First-principles data

At the r²SCAN+rVV10 level, a neutral bromine monovacancy (V_Br) in cubic Rb2SnBr6 (Br-rich) shows an E_f of 1.7 eV.